We ran BEEF-vdW on NbWS4 [C2/m, monoclinic] and found that its unit cell volume (Z = 2) is 240.7 Å³.
When MgBe2Cl6 [C2/c, monoclinic] is calculated with r2SCAN+rVV10, the unit cell volume (36 atoms) is 726.1 Å³.
We ran PET-OMat-S (machine-learned potential) on PtFeCo6 [Fm-3m, cubic] and found that its unit cell volume (32 atoms) is 374.6 Å³.
When TlGaSeTe [P6_3mc, hexagonal] is calculated with PBE+D3(BJ), the unit cell volume (8 atoms) is 238.9 Å³ and the volume per atom is 29.86 Å³.
When SrTiNb2O8 [C2/m, monoclinic] is calculated with HSE12s, the unit cell volume is 376.3 Å³, the number of atoms in the cell is 24 and the volume per atom is 15.68 Å³.
We ran DFT-r2SCAN on V3Fe [Fm-3m] and found that its unit cell volume is 201.3 Å³ and its number of atoms in the cell is 16.
When Cd2Fe2O5 [Ima2, orthorhombic] is calculated with r2SCAN+rVV10, the unit cell volume (Z = 4) is 428.8 Å³.
We ran optB88-vdW on sodium ferrite (NaFeO2) [Pna2_1, orthorhombic] and found that its unit cell volume is 216.0 Å³, its number of formula units Z is 4 and its volume per atom is 13.50 Å³.
We ran DFT-PBEsol on ZrTiVN3 [P3m1, trigonal] and found that its unit cell volume is 59.04 Å³ and its number of formula units Z is 1.
We ran DFT-HSE06 on zinc germanate (Zn2GeO4) [I-42d, tetragonal] and found that its unit cell volume (28 atoms) is 342.8 Å³.
We ran DFT-PBE on FeBe [P4/mmm, tetragonal] and found that its unit cell volume is 18.40 Å³ and its number of formula units Z is 1.
When Hf3ZrGa2 [Fmm2, orthorhombic] is calculated with PET-OMAD-S (machine-learned potential), the unit cell volume is 462.6 Å³ and the number of formula units Z is 4.
We ran PET-MAD-S 1.6 (machine-learned potential) on Li2InCl3 [Immm, orthorhombic] and found that its unit cell volume (12 atoms) is 268.8 Å³.
We ran r2SCAN+SOC on PbAg2SiS3Se [P1, triclinic] and found that its unit cell volume (Z = 1) is 186.4 Å³.
When chalcopyrite copper gallium telluride is calculated with PET-OMAD-S (machine-learned potential), the unit cell volume is 430.8 Å³, the number of atoms in the cell is 16 and the volume per atom is 26.92 Å³.
When Pb2ZrO5 [P-1, triclinic] is calculated with r2SCAN+rVV10, the unit cell volume is 456.3 Å³ and the number of atoms in the cell is 32.
We ran DFT-r2SCAN on CsInS2 [I-4m2] and found that its unit cell volume (8 atoms) is 237.1 Å³.
When BaCuB2O5 [C2, monoclinic] is calculated with DFT-PBE, the unit cell volume is 246.2 Å³ and the number of atoms in the cell is 18.
We ran DFT-r2SCAN on P2O2Se [I4/mmm, tetragonal] and found that its unit cell volume is 126.5 Å³, its number of formula units Z is 2 and its volume per atom is 12.65 Å³.
When Li4MgReO6 [C2] is calculated with DFT-r2SCAN, the unit cell volume (24 atoms) is 214.3 Å³.
When MnFe2Ga3 [Cmmm] is calculated with PET-OMat-S (machine-learned potential), the unit cell volume (Z = 2) is 156.4 Å³.
We ran PET-MAD-S 1.6 (machine-learned potential) on Cs6Te2SeS [P3, trigonal] and found that its unit cell volume (10 atoms) is 471.6 Å³.
When Sc5Te6 [P-3m1] is calculated with r2SCAN+rVV10, the unit cell volume is 898.3 Å³, the number of atoms in the cell is 33 and the volume per atom is 27.22 Å³.
We ran DFT-r2SCAN on BaAgO2 [Pnma, orthorhombic] and found that its unit cell volume is 542.1 Å³ and its number of atoms in the cell is 32.
When Nb8Ni3Pd [C2/m] is calculated with HISS+SOC, the unit cell volume (24 atoms) is 373.3 Å³ and the volume per atom is 15.55 Å³.
When CaAu5GaGe [Imm2, orthorhombic] is calculated with DFT-r2SCAN, the unit cell volume is 315.7 Å³, the number of formula units Z is 2 and the volume per atom is 19.73 Å³.
When Fe2Pt7 [Fmmm] is calculated with DFT-r2SCAN, the unit cell volume (36 atoms) is 531.7 Å³.
When Na2Te5 [C2/m, monoclinic] is calculated with DFT-PBEsol, the unit cell volume is 452.4 Å³ and the number of atoms in the cell is 14.
We ran DFT-r2SCAN on YMn2Ru4Si2 [I4/mmm, tetragonal] and found that its unit cell volume (18 atoms) is 269.3 Å³.
When Ca2TiSiO6 [Fm-3m] is calculated with DFT-PBEsol, the unit cell volume (Z = 4) is 405.5 Å³.
We ran BLYP on Li3PTeSe3 [Cm, monoclinic] and found that its unit cell volume (Z = 2) is 422.2 Å³.
When Ir3Cu3Ga8 [Pm-3m, cubic] is calculated with DFT-r2SCAN, the unit cell volume (14 atoms) is 210.6 Å³.